Simulation summary

Formula, Space group, Functional, Magnetic moment per atom [μB/atom]
VTl2RbF6, P21/c, r2SCAN+U, 0.20
Ca2NaNTe, Imma, HSE06+D3, 0.00